Calculated properties

We ran r²SCAN on Hf$_{2}$Rh$_{9}$Sn in P4/mmm, #123 and found that its DOS at E$_{F}$ is 0.73 per eV per atom.